First-principles data

Compound; Symmetry; Method; Result
C9H7FO; P-1; r2SCAN+rVV10; "m_e* (DOS) 5.3 mₑ; effective DOS N_c (T = 300 K) 3.1e+20 cm^-3; E_CB2 − E_CB1 0.14 eV; m_dh* 17 mₑ; N_v at 300 K 1.8e+21 cm^-3; energy separation ΔE to the next valence band 0.11 eV"
Mg(IO3)2·4H2O; P21/c; r2SCAN+rVV10; "m_e* (DOS) 3.4 mₑ; effective DOS N_c (T = 300 K) 1.6e+20 cm^-3; E_CB2 − E_CB1 0.12 eV; valence-band hole effective mass 8.6 mₑ; m_dh* 9.4 mₑ; N_v at 300 K 7.3e+20 cm^-3"
K2SiTe3O12; R-3m, no. 166; r2SCAN meta-GGA; "m_e* (DOS) 0.34 mₑ; effective DOS N_c (T = 300 K) 5e+18 cm^-3; E_CB2 − E_CB1 3.62 eV; valence-band hole effective mass 4.7 mₑ; m_dh* 9.0 mₑ; N_v at 300 K 6.8e+20 cm^-3"
Ca2BiSbO6; P21/m, no. 11; r2SCAN meta-GGA; "m_e* (DOS) 0.63 mₑ; effective DOS N_c (T = 300 K) 1.3e+19 cm^-3; E_CB2 − E_CB1 1.03 eV; valence-band hole effective mass 0.98 mₑ; m_dh* 1.2 mₑ; N_v at 300 K 3.4e+19 cm^-3"
Rb2FeSnCl6; Immm; r2SCAN+U+rVV10; "m_e* (DOS) 2.4 mₑ; effective DOS N_c (T = 300 K) 9.6e+19 cm^-3; ΔE to next CB (same spin) 0.16 eV; valence-band hole effective mass 0.99 mₑ; m_dh* 1.8 mₑ; N_v at 300 K 6.3e+19 cm^-3"
K2IrTe3O12; C2/m; r2SCAN meta-GGA; "m_e* (DOS) 14 mₑ; effective DOS N_c (T = 300 K) 1.3e+21 cm^-3; ΔE to next CB (same spin) 0.66 eV; valence-band hole effective mass 3.1 mₑ; m_dh* 4.2 mₑ; N_v at 300 K 2.1e+20 cm^-3"
Li2NbS3; P-1; r2SCAN meta-GGA; "m_e* (DOS) 1.6 mₑ; effective DOS N_c (T = 300 K) 5.3e+19 cm^-3; E_CB2 − E_CB1 0.31 eV; valence-band hole effective mass 2.2 mₑ; m_dh* 4.5 mₑ; N_v at 300 K 2.4e+20 cm^-3"
LiCoPO4; C2/c; r2SCAN+U; "m_e* (DOS) 21 mₑ; effective DOS N_c (T = 300 K) 2.4e+21 cm^-3; ΔE to next CB (same spin) 0.00 eV; valence-band hole effective mass 4.2 mₑ; m_dh* 5.2 mₑ; N_v at 300 K 2.9e+20 cm^-3"
silicon phosphide; R-3m, no. 166; r2SCAN+rVV10; "m_e* (DOS) 1.6 mₑ; effective DOS N_c (T = 300 K) 5e+19 cm^-3; E_CB2 − E_CB1 0.06 eV; valence-band hole effective mass 0.41 mₑ; m_dh* 0.78 mₑ; N_v at 300 K 1.7e+19 cm^-3"
Na3ErSb2Te6; C2/m, no. 12; r2SCAN+rVV10; "m_e* (DOS) 1.8 mₑ; effective DOS N_c (T = 300 K) 5.9e+19 cm^-3; E_CB2 − E_CB1 0.17 eV; valence-band hole effective mass 0.39 mₑ; m_dh* 0.78 mₑ; N_v at 300 K 1.7e+19 cm^-3"
Sr3SiO5; P4/ncc; r2SCAN meta-GGA; "m_e* (DOS) 0.42 mₑ; effective DOS N_c (T = 300 K) 6.9e+18 cm^-3; E_CB2 − E_CB1 0.29 eV; valence-band hole effective mass 2.2 mₑ; m_dh* 8.9 mₑ; N_v at 300 K 6.7e+20 cm^-3"
barium thiosilicate; Ama2, no. 40; r2SCAN+rVV10; "m_e* (DOS) 1.5 mₑ; effective DOS N_c (T = 300 K) 4.6e+19 cm^-3; E_CB2 − E_CB1 0.00 eV; valence-band hole effective mass 1.8 mₑ; m_dh* 2.5 mₑ; N_v at 300 K 9.9e+19 cm^-3"